Pu4Cl5F4 [No. 87] by r2SCAN+U -> electronic DOS at the Fermi energy 0.86 per eV per atom
EuPb3 [Pm-3m] by r2SCAN meta-GGA -> electronic DOS at the Fermi energy 0.27 per eV per atom